First-principles data

Q: What does r2SCAN meta-GGA give for the Sr-Ni-Ga compound SrNi2Ga5 in Immm, orthorhombic?
A: The unit cell volume is 274.6 Å³ and the number of atoms in the cell is 16.

Task: estimate the SevenNet-l3i5 (machine-learned potential) result for Mn6Fe6Pt2CoNi in I4mm, tetragonal.
Answer: unit cell volume 383.0 Å³ and number of formula units Z 2

Q: What does r2SCAN meta-GGA give for WFePt2 in I4/mmm?
A: The unit cell volume (Z = 2) is 115.5 Å³.

Q: What does SOGGA11 give for the V-Ag-Cu compound V2AgCu in P4mm, tetragonal?
A: The unit cell volume is 59.99 Å³, the number of atoms in the cell is 4 and the volume per atom is 15.00 Å³.

Q: What does DFT (PBEsol) give for the yttrium nickel aluminum germanide Y2NiAl4Ge2 in I4/mmm, tetragonal?
A: The unit cell volume (18 atoms) is 324.3 Å³.

Q: What does DFT-LDA give for SbNO in I2_12_12_1, orthorhombic?
A: The unit cell volume (Z = 4) is 231.6 Å³.

Task: estimate the DFT (PBE) result for the lithium hafnium tungsten oxide Li2HfWO6 in C2, monoclinic.
Answer: unit cell volume (Z = 2) 252.0 Å³

Task: estimate the PET-OMat-S (machine-learned potential) result for Mg2PbSiP4 in I-4.
Answer: unit cell volume 384.6 Å³, number of atoms in the cell 16 and volume per atom 24.04 Å³

Task: estimate the PET-OMat-S (machine-learned potential) result for Ni in Fm-3m.
Answer: unit cell volume (4 atoms) 43.06 Å³

Q: What does HSEsol+SOC give for Ba2SrAg in P4mm?
A: The unit cell volume is 179.0 Å³ and the number of atoms in the cell is 4.

Task: estimate the GAM result for the Nb-Mo-Pt compound Nb4Mo3Pt in Pmmm, orthorhombic.
Answer: unit cell volume (8 atoms) 134.9 Å³

Task: estimate the HSE06 hybrid DFT result for Ti2MoWGe4Si4 in C222, orthorhombic.
Answer: unit cell volume 347.2 Å³ and number of atoms in the cell 24